{"compound": "Bi4CuRh3Sr2", "space_group": "No. 115", "method": "r2SCAN+rVV10", "E above hull [meV per atom]": 78, "energy of cohesion [eV atom⁻¹]": 3.98, "density of states at the Fermi energy [per eV per atom]": 0.61, "band-structure Sommerfeld coefficient γ_band [mJ/(mol K²)]": 14.4, "crystal density [g/cm³]": 9.60, "formation enthalpy with spin-orbit coupling [eV atom⁻¹]": -0.369}
{"compound": "Ge2NSSr6", "space_group": "No. 14", "method": "r2SCAN+rVV10", "E above hull [meV per atom]": 53, "energy of cohesion [eV atom⁻¹]": 3.78, "density of states at the Fermi energy [per eV per atom]": 0.57, "band-structure Sommerfeld coefficient γ_band [mJ/(mol K²)]": 13.4, "crystal density [g/cm³]": 3.97}
{"compound": "Sc2Mn17C2", "space_group": "C2/m", "method": "r2SCAN meta-GGA", "E above hull [meV per atom]": 77, "energy of cohesion [eV atom⁻¹]": 3.77, "density of states at the Fermi energy [per eV per atom]": 0.60, "band-structure Sommerfeld coefficient γ_band [mJ/(mol K²)]": 29.6, "crystal density [g/cm³]": 5.94}
{"compound": "CdCu2Nd2", "space_group": "No. 65", "method": "r2SCAN meta-GGA", "heat capacity at constant volume (50 K) [J/(mol K)]": 67.0, "heat capacity at constant volume (100 K) [J/(mol K)]": 103.5, "heat capacity at constant volume (200 K) [J/(mol K)]": 118.5, "heat capacity at constant volume (298 K) [J/(mol K)]": 122.0, "heat capacity at constant volume (600 K) [J/(mol K)]": 124.0, "heat capacity at constant volume (1000 K) [J/(mol K)]": 124.5}
{"compound": "Cu9Al4 intermetallic", "method": "r2SCAN meta-GGA", "volume change relative to the constituent elements [%]": -3.79, "formation enthalpy [kJ/mol]": -289, "decomposition energy (compound minus competing phases) [kJ/mol]": -25}
{"compound": "Ga3NiZr2", "space_group": "No. 166", "system": "lattice parameters set to Zr2AuGa3 values", "method": "PBEsol+DMFT", "electronic specific heat coefficient [mJ/(mol K²)]": 16.974}
{"compound": "La5Zn3", "space_group": "I4/mcm", "method": "r2SCAN meta-GGA", "E above hull [meV per atom]": 60, "energy of cohesion [eV atom⁻¹]": 3.21, "density of states at the Fermi energy [per eV per atom]": 0.86, "band-structure Sommerfeld coefficient γ_band [mJ/(mol K²)]": 16.16, "crystal density [g/cm³]": 6.46}
{"compound": "Y3NiAl3Ge2", "space_group": "P-62m", "method": "PBEsol+DMFT", "electronic specific heat coefficient [mJ/(mol K²)]": 9.324}
{"compound": "Ba7CoCu7O24Sr", "space_group": "No. 160", "method": "r2SCAN meta-GGA", "E above hull [meV per atom]": 178, "energy of cohesion [eV atom⁻¹]": 4.42, "density of states at the Fermi energy [per eV per atom]": 0.62, "band-structure Sommerfeld coefficient γ_band [mJ/(mol K²)]": 58.4, "crystal density [g/cm³]": 6.61}
{"compound": "CNb2Si", "space_group": "No. 194", "method": "r2SCAN meta-GGA", "E above hull [meV per atom]": 65, "energy of cohesion [eV atom⁻¹]": 6.90, "density of states at the Fermi energy [per eV per atom]": 0.30, "band-structure Sommerfeld coefficient γ_band [mJ/(mol K²)]": 2.84, "crystal density [g/cm³]": 6.74}
{"compound": "GdTaC2", "space_group": "R-3m", "method": "r2SCAN meta-GGA", "E above hull [meV per atom]": 0.0, "energy of cohesion [eV atom⁻¹]": 7.34, "density of states at the Fermi energy [per eV per atom]": 0.15, "band-structure Sommerfeld coefficient γ_band [mJ/(mol K²)]": 1.40, "crystal density [g/cm³]": 11.24, "formation enthalpy with spin-orbit coupling [eV atom⁻¹]": -0.543}
{"compound": "monoclinic sodium yttrium chloride (Na3YCl6)", "space_group": "No. 14", "method": "r2SCAN+rVV10", "vibrational entropy at 50 K [J/(mol K)]": 55, "vibrational entropy at 100 K [J/(mol K)]": 147, "vibrational entropy at 200 K [J/(mol K)]": 287, "vibrational entropy at 298 K [J/(mol K)]": 379, "vibrational entropy at 600 K [J/(mol K)]": 549, "vibrational entropy at 1000 K [J/(mol K)]": 675}
{"compound": "NiRu2Y3", "space_group": "No. 123", "method": "PBEsol+DMFT", "electronic specific heat coefficient [mJ/(mol K²)]": 6.048}
{"compound": "lanthanum yttrium sulfide (LaYS3)", "space_group": "No. 62", "method": "r2SCAN meta-GGA", "vibrational entropy at 50 K [J/(mol K)]": 13.0, "vibrational entropy at 100 K [J/(mol K)]": 48.0, "vibrational entropy at 200 K [J/(mol K)]": 111.5, "vibrational entropy at 298 K [J/(mol K)]": 156.0, "vibrational entropy at 600 K [J/(mol K)]": 240.0, "vibrational entropy at 1000 K [J/(mol K)]": 303.0}
{"compound": "zircon (ZrSiO4)", "experiment": "linear thermal expansion coefficient 4 10⁻⁶/K (zircon, ceramic, mean), Grüneisen parameter 1.071 (zircon, 298 K), heat capacity 98.4 J/(mol K) (zircon, 298 K), standard entropy 84 J/(mol K) (zircon, 298 K)", "method": "r2SCAN meta-GGA", "linear CTE α_avg (300 K) [ppm/°C]": 2.821, "Grüneisen constant γ at room temperature": 0.760, "molar heat capacity at constant pressure and 300 K [J/(mol K)]": 99.42, "entropy (298.15 K) [J/(mol K)]": 83.40}
{"compound": "Ba2PaPdS5", "space_group": "No. 36", "method": "r2SCAN+rVV10", "E above hull [meV per atom]": 72, "energy of cohesion [eV atom⁻¹]": 5.31, "density of states at the Fermi energy [per eV per atom]": 0.26, "band-structure Sommerfeld coefficient γ_band [mJ/(mol K²)]": 5.49, "crystal density [g/cm³]": 5.60, "formation enthalpy with spin-orbit coupling [eV atom⁻¹]": -1.852}